compound; symmetry; functional; result
CaLaTc4Si4; #129; r2SCAN; unit-cell volume (20 atoms) 359.0 Å³
Tl2Pb2S3; #15; r2SCAN+rVV10; cell volume (Z = 4) 784.0 Å³
ZnHg3Se4; Amm2; PBEsol; "unit cell volume 457.2 Å³; number of formula units Z 2"
Rb6TlAlO6; #8; LDA; "unit cell volume (Z = 2) 544.7 Å³; volume per atom 19.45 Å³"
SrYNi2As2; #164; r2SCAN; "conventional cell volume 118.7 Å³; number of formula units Z 1; volume per atom 19.78 Å³"
HfW; #65; MACE-MPA-0 (machine-learned potential); "unit cell volume 73.83 Å³; number of atoms in the cell 4; volume per atom 18.46 Å³"
RbMg3ZnPAs2; Pmm2; PET-OMat-S+D3(BJ) (machine-learned potential); "unit cell volume 187.3 Å³; number of atoms in the cell 8; volume per atom 23.41 Å³"
PbSb2O6-type SrSb2O6; P-31m; r2SCAN; unit-cell volume (Z = 1) 130.9 Å³
K3Au2Br5; #139; MACE-MPA-0 (machine-learned potential); "conventional cell volume (20 atoms) 630.0 Å³; volume per atom 31.50 Å³"
KCl; -; PBE; "cell volume 259.8 Å³; number of atoms in the cell 8"
CaTi2S4; Fd-3m; PET-OMat-S (machine-learned potential); "unit cell volume (56 atoms) 1233 Å³; volume per atom 22.02 Å³"
Mg3La; Pm-3m; HSEsol; conventional cell volume (Z = 1) 111.0 Å³